Calculated properties

[OFR2] LiTiNO (#59): hole eff. mass (directional harmonic avg.) = 0.369 m_e
[r2SCAN] BaRu2P2 (barium ruthenium phosphide) (#139): bulk elastic modulus = 98 GPa
[r2SCAN] La3Rh2Ge3 (Cmcm): bare intraband plasma frequency ħω_p = 2.54 eV, lowest principal unscreened plasma frequency = 1.72 eV, energy of the lowest plasmon mode = 14.04 eV, solar absorptance α_s (opaque) = 47 %, visible light transmittance of a 10 nm film = 28 %, hyperbolic bandwidth = 0.00 eV
[r2SCAN] Li3SrCuS3 (R3m): formation energy from the elements = -1.49 eV per atom
[r2SCAN] Y2CoNi3As4 (yttrium cobalt nickel arsenide) (#115): N_4d(E_F) of Y in states/(eV·Y atom) = 0.26, N_3d(E_F) of Co in states/(eV·Co atom) = 0.25, N_3d(E_F) of Ni in states/(eV·Ni atom) = 0.25, N_4s(E_F) of As in states/(eV·As atom) = 0.018, N_4p(E_F) of As in states/(eV·As atom) = 0.16
[PET-OMat-S (machine-learned potential)] Mn-Fe-Ni-Ga compound MnFeNiGa (#216): Hill shear modulus = 80.95 GPa, Hill Young's modulus E_H = 210.6 GPa, stiffness matrix element C11 = 229.1 GPa, stiffness matrix element C12 = 150.0 GPa, stiffness matrix element C44 = 130.2 GPa, Poisson's ratio (Voigt–Reuss–Hill average) = 0.301
[rVV10] GeF4 (germanium tetrafluoride) (#217), at 6 GPa: frequency of the lowest Γ-point optical mode (negative values denote imaginary frequencies) = 140.5 cm^-1
[HSE06] BaMg2Sb2 (barium magnesium antimonide) (#164), H interstitial defect: (+1/−1) charge transition level above the VBM = 0.49 eV, (+1/−1) charge transition level below the CBM = 0.87 eV